{"compound": "Ag3ScAl2O6", "space_group": "C2/m", "method": "r2SCAN", "onset of the high-absorption region (α ≥ 10/μm) [eV]": 3.274, "reflectance at 589 nm [%]": 18.25, "refractive index n (λ = 589 nm)": 2.492, "Im(ñ) at 589 nm": 0.002, "refractive index n (λ = 193 nm)": 1.153, "Im(ñ) at 193 nm": 1.039}
{"compound": "carbon dioxide", "space_group": "R-3m", "system": "at 0.5 GPa", "method": "mTASK", "onset of the high-absorption region (α ≥ 10/μm) [eV]": 10.26, "reflectance at 589 nm [%]": 3.010, "refractive index n (λ = 589 nm)": 1.420, "Im(ñ) at 589 nm": 0.000, "refractive index n (λ = 193 nm)": 1.523, "Im(ñ) at 193 nm": 0.000, "measured": "CO2 (solid, Pa-3) at ambient pressure: refractive index 1.41 (at 589 nm)"}